Calculated properties

At the r²SCAN level, VNiPt6 (P4/mmm) shows a N(E$_{F}$) with SOC of 1.04 per eV per atom and a cohesion energy calculated with SO coupling of 5.33 eV/atom.
According to HSE06, antisite magnesium on the copper sublattice (Mg$_{Cu}$) in AlCuMg$_{2}$Se$_{4}$ (#121) has an E(0/1+) - E$_{VBM}$ of 2.67 eV and an E$_{CBM}$ - E(0/1+) of 0.04 eV.
At the r2SCAN+U level, Cr$_{2}$O$_{7}$Zn$_{2}$ (#15) shows a logarithmic volume derivative of the magnetic moment of -0.25 and a hydrostatic bulk modulus of 37.6 GPa.
According to HSE06 with spin–orbit coupling, Ag3InGa2Se6 (I-4) has an intrinsic thermopower at 900 K of -550 μV K⁻¹.
At the r2SCAN+U+rVV10 level, Br$_{8}$EuFe$_{2}$ (#12) shows a NN Fe–Br separation of 2.31 angstrom and a NN Eu–Br separation of 2.95 angstrom.
According to r²SCAN, an Al$_{3}$C$_{3}$Y(10$\bar{1}$1) slab (#194) (a half-occupied layer of Y termination above AlC) has a Δz of surface Y (positive away from the slab center) of 0.05 angstrom.
According to r2SCAN+rVV10, Ce$_{2}$Rb$_{3}$ScSe$_{6}$ (#12) has a maximum spin moment within an atomic sphere of 1.01 μB.
At the r²SCAN level, Ca3Rh6Sn5 (Pmmn) shows a resistivity × MFP, worst axis of 85.2 ×10⁻¹⁶ Ω m².